DFT results

PBEsol+DMFT at 600 K with a fixed double counting, paramagnetic run on orthorhombic Sc6Co2Ge (space group Immm) finished: E_g (DMFT, paramagnetic) = 0.0 eV, mass renormalisation factor within DMFT = 1.05, DMFT-calculated electronic heat capacity coefficient per f.u. = 10.9 mJ/(mol K²), largest unscreened (instantaneous) local moment along one axis within DMFT = 1.40 μ_B, maximum single-axis long-lived local moment of the paramagnetic phase from DMFT = 0.06 μ_B
PBEsol+D3(BJ) run on tetragonal Cs2ZnCdAs2 (space group P-4m2) (remark: doubtful: it includes the strain energy of another functional's geometry) finished: ΔH_f = -0.40 eV per atom
r2SCAN + spin-orbit coupling run on Al5O3N3 (space group Pmm2), electrons finished: Seebeck coefficient α for a doping density of 1e+18/cm³ at 600 K = -550 uV/K, Seebeck coefficient α for a doping density of 1e+19/cm³ at 600 K = -354 uV/K, Seebeck coefficient α for a doping density of 1e+20/cm³ at 600 K = -173 uV/K, Seebeck coefficient α for a doping density of 1e+21/cm³ at 600 K = -63 uV/K
HSE06 run on K2NiF4-type Sr2HfO4 finished: clamped-ion dielectric permittivity ε(∞) = 3.62, refractive index = 1.90, double refraction = 0.019, reflectance R (hν < E_g) = 0.097, electronic polarizability α_e = 11.9 Å³ per formula unit
r2SCAN+rVV10 run on tetragonal Na2HgGeS4 (space group I-4) finished: mean net atomic charge of Na from Bader analysis = 0.86 e, mean net atomic charge of Hg from Bader analysis = 0.58 e, mean net atomic charge of Ge from Bader analysis = 1.46 e, mean net atomic charge of S from Bader analysis = -0.94 e
r2SCAN run on KBrO4 (space group Pnma), (100) surface, ending in O (out of 3 O) over Br, 2 O (out of 3 O), K, O, O, K and 3 O finished: surface formation energy = 0.24 J/m^2
HSE06 run on SnAsSe (space group Pnna), on the lattice of GeAsSe finished: computed E_g (direct) = 1.902 eV
r2SCAN run on orthorhombic CsPtUO6 (space group Imma) finished: interband contribution to ε_2 at 3 eV = 5.2, interband contribution to ε_2 at 5 eV = 4.5